Task: estimate the HSE06+D3 result for the thallium sulfide Tl$_{2}$S in P-3m1.
Answer: density 8.43 g/cm³ and energy above competing phases 18 meV/atom
As measured, Tl2S (carlinite, R-3) has a density of 8.39 g/cm³ (single crystal).